First-principles data

PBE0 predicts that a carbon–zirconium defect pair (C_Al–Zr_Al) in alpha-Al2O3 (remark: C_Al–Zr_Al(-2) has rearranged away from the named sites; the host may rearrange around C_Al–Zr_Al(-2); the host may rearrange around C_Al(-3)) has an E_bind for C_Al′′′ + Zr_Al^• → (C_Al-Zr_Al)′′ (energy released on pairing) of 2.65 eV.
hybrid DFT (HSE06) gives As on N's site next to B on Ga's site in wurtzite GaN (P63mc) an E_bind for E_F = E_v + E_g/2 (energy released on pairing) of 0.96 eV, an E_bind for n-type limit, E_F = E_c (energy released on pairing) of 0.96 eV and an E_bind for neutral defects (energy released on pairing) of 0.96 eV.
hybrid DFT (HSE06) predicts that Al on Hf's site next to Ga on Hf's site in HfZrO4 (Pc) (an ordered alloy) (remark: the host may rearrange around Al_Hf–Ga_Hf(0)) has an E_bind for Al_Hf^× + Ga_Hf^× → (Al_Hf-Ga_Hf)^× (energy released on pairing) of 1.69 eV.
PBE0 predicts that Mg on Si's site next to Zr on Si's site in alpha-quartz SiO2 (P3221) has an E_bind for Mg_Si′′ + Zr_Si^× → (Mg_Si-Zr_Si)′′ (energy released on pairing) of -0.01 eV.
DFT (r2SCAN) predicts that a vacancy of O next to a vacancy of Si in Si2N2O (Cmc21) (remark: the host may rearrange around v_O–v_Si(+2); a lower state of v_O–v_Si(+2) may be missing; v_Si can rearrange into a lower defect) has an E_bind for Vac_O^•• + Vac_Si^× → (Vac_O-Vac_Si)^•• (energy released on pairing) of 4.24 eV.
hybrid DFT (HSE06) gives a boron–hydrogen defect pair (B_Mg–H_i) in MgO (#225) (remark: some electrons of B_Mg(-2) may be the host's own) an E_bind for n-type limit, E_F = E_c (energy released on pairing) of 3.01 eV.
DFT (r2SCAN) gives N on O's site next to interstitial H in wurtzite ZnO (P63mc) an E_bind for N_O^× + H_i^• → (N_O-H_i)^• (energy released on pairing) of 0.59 eV and an E_bind for N_O′ + H_i^• → (N_O-H_i)^× (energy released on pairing) of 1.42 eV.
hybrid DFT (HSE06) predicts that Se on P's site next to a vacancy of In in zinc-blende InP (F-43m) (remark: Se_P–v_In can rearrange into a lower defect; v_In can rearrange into a lower defect) has an E_bind for E_F = E_v + E_g/2 (energy released on pairing) of 1.17 eV and an E_bind for n-type limit, E_F = E_c (energy released on pairing) of 1.43 eV.
hybrid DFT (HSE06) predicts that a magnesium–silicon defect pair (Mg_Zr–Si_Zr) in m-ZrO2 (remark: some electrons of Mg_Zr–Si_Zr(-3) may be the host's own) has an E_bind for Mg_Zr′′ + Si_Zr′ → (Mg_Zr-Si_Zr)′′′ (energy released on pairing) of 0.26 eV.
hybrid DFT (HSE06) predicts that C on Si's site next to a vacancy of Si in diamond cubic Si (Fd-3m) (remark: the host may rearrange around v_Si(-2)) has an E_bind for n-type limit, E_F = E_c (energy released on pairing) of 0.46 eV.
DFT (r2SCAN) gives Ge on Si's site next to a vacancy of Si in 4H-SiC (P63mc) (remark: Ge_Si–v_Si can rearrange into a lower defect; v_Si can rearrange into a lower defect) an E_bind for Ge_Si^× + Vac_Si′ → (Ge_Si-Vac_Si)′ (energy released on pairing) of -0.05 eV, an E_bind for Ge_Si^× + Vac_Si′′ → (Ge_Si-Vac_Si)′′ (energy released on pairing) of -0.04 eV and an E_bind for Ge_Si^× + Vac_Si′′′ → (Ge_Si-Vac_Si)′′′ (energy released on pairing) of -0.07 eV.
DFT (r2SCAN) predicts that a magnesium–silicon defect pair (Mg_Si–Si_N) in beta-Si3N4 (#176) has an E_bind for Mg_Si^× + Si_N^• → (Mg_Si-Si_N)^• (energy released on pairing) of 4.83 eV, an E_bind for Mg_Si′ + Si_N^• → (Mg_Si-Si_N)^× (energy released on pairing) of 2.70 eV, an E_bind for Mg_Si′′ + Si_N^• → (Mg_Si-Si_N)′ (energy released on pairing) of 0.58 eV, an E_bind for Mg_Si′′ + Si_N^× → (Mg_Si-Si_N)′′ (energy released on pairing) of 0.34 eV and an E_bind for Mg_Si′′ + Si_N′ → (Mg_Si-Si_N)′′′ (energy released on pairing) of -1.19 eV.
PBE0 predicts that a phosphorus–vacancy defect pair (P_Si–Vac_Hf) in hafnon (HfSiO4) (remark: P_Si–v_Hf can rearrange into a lower defect) has an E_bind for P_Si^• + Vac_Hf′′ → (P_Si-Vac_Hf)′ (energy released on pairing) of 1.22 eV.
DFT (r2SCAN) gives Ge on Ga's site next to interstitial O in beta-Ga2O3 (C2/m) an E_bind for Ge_Ga^• + O_i^• → (Ge_Ga-O_i)^•• (energy released on pairing) of -0.56 eV, an E_bind for Ge_Ga^• + O_i^× → (Ge_Ga-O_i)^• (energy released on pairing) of -0.04 eV and an E_bind for Ge_Ga^• + O_i′′ → (Ge_Ga-O_i)′ (energy released on pairing) of 1.16 eV.
hybrid DFT (HSE06) gives an aluminum–zinc defect pair (Al_Sn–Zn_Sn) in cassiterite (SnO2) (remark: the host may rearrange around Al_Sn–Zn_Sn(0); the host may rearrange around Zn_Sn(+2)) an E_bind for p-type limit, E_F = E_v (energy released on pairing) of 0.47 eV.
DFT (r2SCAN) gives Be on B's site next to Mg on B's site in h-BN (P63/mmc) (remark: Be_B–Mg_B(-2) has rearranged away from the named sites) an E_bind for Be_B′ + Mg_B′ → (Be_B-Mg_B)′′ (energy released on pairing) of 0.03 eV.